At the r²SCAN level, GeBr2(111) in P4_2/mnm, No. 136 shows a surface formation energy of 0.05 J/m^2.
At the GGA-PBEsol level, Ta2WSi6 in C222, No. 21 shows a min. optical phonon freq. at Γ (imag. as negative) of 121.9 cm^-1, an e-ph coupling constant of 0.305 and an electron mean free path at 300 K of 8.013 nm.
According to r²SCAN shifted to the HSE06 gap+SOC, Bi2Te2S in P21/m has a n(0) of 5.63, a high-frequency dielectric constant of 31.7, a n at 589 nm of 3.89, a Δn (long-wavelength limit) of 2.425, a birefringence at 589 nm of 1.769 and a lowest photon energy with direct absorption coefficient α_dir ≥ 1 μm⁻¹ of 0.54 eV.
In the lab, Li(H2SeO3)(HSeO3) (Pc) shows an optical gap of 4.9 eV (single crystal, 298 K, approximate value, optical absorption edge). At the HSE06 with spin-orbit coupling level, Li(H2SeO3)(HSeO3) in Pc (on the r2SCAN structure) shows a calculated E_gap of 5.85 eV.
At the r²SCAN+SOC level, mobile holes (h⁺) in svyatoslavite (CaAl2Si2O8) (remark: The holes are so heavy that they may hop rather than move in bands, which the calculation assumes) shows a thermopower at 300 K for a doping level of 1e+18 cm⁻³ of 693 μV/K, a thermopower at 300 K for a doping level of 1e+19 cm⁻³ of 495 μV/K, a thermopower at 300 K for a doping level of 1e+20 cm⁻³ of 298 μV/K and a thermopower at 300 K for a doping level of 1e+21 cm⁻³ of 111 μV/K.
According to r²SCAN+U+rVV10, Cs3Ag2MnCl8 in P-3m1 has a main component V_zz of the EFG tensor at Ag of -11.2 ×10²¹ V/m², an asymmetry parameter η of the Ag EFG tensor of 0.00, a main component V_zz of the EFG tensor at Mn of -0.61 ×10²¹ V/m², an asymmetry parameter η of the Mn EFG tensor of 0.00, an absolute value of the nuclear quadrupole coupling constant of manganese of 4.89 MHz and a highest-frequency Mn NQR line of 1.47 MHz.
According to r²SCAN+rVV10, Ba5Bi3O in I4/mcm has a net magnetic moment μ of 0.00 μB/atom.
According to r²SCAN shifted to the HSE06 gap, HfZr2Au4Sn4 in I-42m, No. 121 has a calculated absorption onset relative to the band gap of 0.63 eV, a lowest photon energy with direct absorption coefficient α_dir ≥ 10 μm⁻¹ of 1.51 eV, an optical absorption coefficient for vertical transitions at a wavelength of 589 nm of 66 per μm and an ideal solar cell efficiency for a 0.5 μm thick absorber with direct absorption only of 10.1 %.
According to r²SCAN, MgHg3S4 in P-4m2 has a crystal density of 6.229 g/cc, an average distance from each atom to its closest neighbor of 2.524 Å, a length of lattice vector a of 4.157 Å, a c of 11.64 Å and an average distance from the Hg site to its 4 nearest neighbors of 2.565 Å.
According to r²SCAN+rVV10, Rb3ScCl6 in Fm-3m, No. 225 has a mean Rb Bader volume of 31.0 Å³, a mean Sc Bader volume of 9.4 Å³ and a mean Cl Bader volume of 37.1 Å³.
According to r²SCAN, Zn4SnTe5 in Imm2, No. 44 (remark: doubtful) has a hole conductivity effective mass (directional harmonic mean) of 0.542 m_e.
At the r²SCAN level, Sr2NiZnN in P4/mmm, No. 123 shows a net magnetic moment μ of 0.00 μB/atom.
According to r²SCAN, CaMgGe2O6 in C2/c has a Raman shift of the strongest line of 845 cm^-1, a percentage of the total Raman spectral area in the strongest line of 34, a Raman scattering efficiency S of the strongest mode of 110 ×10⁻⁹ per cm per sr, a total Raman scattering efficiency of 320 ×10⁻⁹ per cm per sr and an average electronic dielectric constant of 3.20.
At the HSEsol level, MgAgAs-type ScAuSn (-2% strain applied along the [001] axis) shows a calculated E_gap of 0.19 eV.
According to r²SCAN, Li2CdSn in F-43m, No. 216 (remark: metallic, and in good metals electrons carry most of the heat) has a ratio of bulk modulus to shear modulus of 1.56, a longitudinal elastic wave velocity (v_l) of 3.89 km s⁻¹, a transverse acoustic velocity of 2.29 km s⁻¹, a Debye velocity of 2.54 km s⁻¹, a θ_D of 281 K and a minimal lattice thermal conductivity (k_min) of 0.65 W/m-K.
According to r²SCAN+rVV10, Rb4La3CeS8 in R-3m has an energy separation between the spin-up and spin-down valence band maxima of 2.00 eV and a spin splitting between the conduction band edges of 0.04 eV.
At the PET-OMat-S (machine-learned potential) level, ScLuZr6 in P-6m2, No. 187 shows a K_0 of 78 GPa.
According to r²SCAN+U, triple perovskite Ba3NiNb2O9 (evaluated at temperature T = 300 K) has an intragrain lattice thermal conductivity along a for a grain size of 100 nm of 3.8 W/m-K, an intragrain lattice thermal conductivity along b for a grain size of 100 nm of 3.8 W/m-K and a κ_L along c in a single 100 nm grain of 3.2 W/m-K.
According to r²SCAN, monoclinic Cu2SiS3 has a thermal expansion contribution to the band gap temperature coefficient at 300 K of -0.17 meV/K, an implicit (lattice dilation) part of the zero-point bandgap correction of -42 meV and a ΔE_g(300 K) from thermal expansion (incl. zero-point) of -71 meV.
At the r²SCAN level, ThAsS in P4/nmm, No. 129 shows a g(E_F) of 0.34 per eV per atom.
At the r²SCAN level, Hf6SnC in R-3, No. 148 shows a g(E_F) of 0.61 per eV per atom.
At the r²SCAN level, TiTaCrMn in F-43m, No. 216 shows a second-order elastic constant C11 of 309 GPa, a second-order elastic constant C12 of 109 GPa and a second-order elastic constant C44 of 68.5 GPa.
According to r²SCAN with HSE06 band edges, an Ir monovacancy in AgIr(SO4)2 in C2/m, No. 12 (remark: further charges may be stable) has a FWHM at 300 K of the luminescence from electron capture by a centre of charge -2 of 0.58 eV.
At the r²SCAN level, Sc7V8MoO32 in C2, No. 5 (remark: the magnetic order is undecided) shows a net magnetic moment μ of 0.06 μB/atom.
In experiments on LiN3 (C2/m), the formation enthalpy is 10.8 kJ/mol (298 K). According to AM05, LiN3 in C2/m, No. 12 has a formation energy from the elements of -0.14 eV atom⁻¹.
At the r²SCAN+U shifted to the HSE06 gap level, LiTl3V2Cl9 in C2/m, No. 12 shows a principal refractive index at 589 nm (38° from a) of 1.81, a n_b(589 nm) of 2.09 and a refractive index at 589 nm at 38° to the c axis of 2.10.
At the r²SCAN+U level, CaMnP2O7(010) in P-1, No. 2 (terminated by 3 O, with Ca beneath, from the bulk band edges) shows an E_vac − E_VBM of 6.77 eV.
At the r²SCAN+SOC level, AsS5F in P1, No. 1 shows a r2SCAN gap with SOC of 1.17 eV.
According to DD-RSH-CAM, a Se monovacancy in Zn3BeSe4 in I-42m, No. 121 (remark: further charges may be stable) has a (2+/0) thermodynamic transition level above the valence band edge of 1.67 eV, a (2+/0) thermodynamic transition level below the conduction band edge of 1.93 eV, a (0/2-) thermodynamic transition level above the valence band edge of 3.16 eV and a (0/2-) thermodynamic transition level below the conduction band edge of 0.43 eV.
At the HSE06+SOC level, electron carriers in BiScO4 in Cmmm, No. 65 shows a maximum S²σ/τ at 300 K of 2.2 ×10¹⁰ W/(m K² s), a maximum S²σ/τ at 600 K of 6.3 ×10¹⁰ W/(m K² s) and a maximum S²σ/τ at 900 K of 15 ×10¹⁰ W/(m K² s).
According to r²SCAN+rVV10, TlSrCdBr5 in C2/c has an energy above hull (E_hull) of 91 meV/atom, an atomisation energy per atom of 3.09 eV atom⁻¹, a crystal density of 4.57 g/cc and a SOC-corrected formation energy of -1.439 eV atom⁻¹.
At the r²SCAN level, Ca2YSbO6 in Pc, No. 7 shows a specific heat at constant volume at 298 K of 0.505 J/g·K.